Q: What does PBEsol give for CdHg3S2Te2 [Amm2]?
A: The cell volume (16 atoms) is 474.7 Å³ and the volume per atom is 29.67 Å³.

Q: What does r2SCAN+rVV10 give for Cl9Mg2Rb3Sn [P-3m1]?
A: The cell volume (15 atoms) is 409.3 Å³ and the volume per atom is 27.29 Å³.

Q: What does optB88-vdW give for As2YZr [R-3m]?
A: The cell volume (hexagonal axes, Z = 3) is 270.0 Å³.

Task: estimate the r2SCAN result for Fe3Ga4Sc2 [Cmc21].
Answer: cell volume (Z = 4) 558.0 Å³

Q: What does MACE-MPA-0 (machine-learned potential) give for HfO9Pb3SnZr [Pm]?
A: The cell volume (15 atoms) is 220.9 Å³ and the volume per atom is 14.72 Å³.

Task: estimate the r2SCAN+rVV10 result for AlAuGeS4 [I-4].
Answer: cell volume 297.2 Å³, number of formula units Z 2 and volume per atom 21.23 Å³

Task: estimate the PBEsol result for lead(II) bromide [P42/mnm].
Answer: cell volume 224.4 Å³ and number of formula units Z 2

Q: What does r2SCAN+D3(BJ) give for ClHHg [P1]?
A: The cell volume is 137.7 Å³ and the number of atoms in the cell is 6.

Q: What does rev-vdW-DF2 give for IPPbSr [Pmm2]?
A: The cell volume (Z = 1) is 180.2 Å³.

Q: What does PBEsol give for La2Ni4PdSi3 [P-4m2]?
A: The cell volume is 160.1 Å³ and the number of formula units Z is 1.

Q: What does MACE-MPA-0+D3(BJ) (machine-learned potential) give for Al2O6PbZr [P4/mmm]?
A: The cell volume is 103.1 Å³, the number of atoms in the cell is 10 and the volume per atom is 10.31 Å³.

Q: What does rev-vdW-DF2 give for Li2S4Te [I-42m] (remark: doubtful: two programs disagree under rev-vdW-DF2)?
A: The cell volume is 333.8 Å³ and the number of formula units Z is 2.